1. orthorhombic Sr2Ge (space group Pnma): r2SCAN magnetic moment per formula unit 0.00 μB
2. Tl2Ac2CdSe5 (space group P3m1): r2SCAN magnetic moment per formula unit 0.00 μB
3. CaCdGe2N4 (space group I-4, tetragonal): r2SCAN magnetic moment per formula unit 0.00 μB
4. WMnCo2 (space group P3m1, trigonal): r2SCAN magnetic moment per formula unit 0.00 μB
5. Nb2S3 (space group P21/m, monoclinic): r²SCAN+rVV10 magnetic moment per formula unit 0.00 μB
6. BaSr2Fe3O9 (space group P-3m1, trigonal): HSE06 (remark: another spin order may be lower) magnetic moment per formula unit 12.0 μB
7. Cu3VO6 (space group Cmc21, orthorhombic): r²SCAN+U magnetic moment per formula unit 0.00 μB
8. TaSbS2 (space group P-6m2): r2SCAN magnetic moment per formula unit 0.00 μB
9. NpIrSi (space group Pnma, orthorhombic): PBE magnetic moment per formula unit 0.00 μB
10. Cs2LiScCl6 (space group Fm-3m, cubic): r²SCAN+rVV10 magnetic moment per formula unit 0.00 μB
11. HfGe2 (space group Amm2, orthorhombic): r2SCAN magnetic moment per formula unit 0.00 μB
12. TlInCl2 (space group P4mm, tetragonal): r²SCAN+rVV10 magnetic moment per formula unit 0.00 μB